r²SCAN predicts that the YNi/AlN (0001) interface has an interface energy of 1.38 J/m².

r²SCAN gives C49-TiSi2 on SiGe(110) an interface energy of 1.32 J/m².

r²SCAN predicts that the Pt5Ga3/6H-SiC (000-1) interface has an interface energy of 0.81 J/m².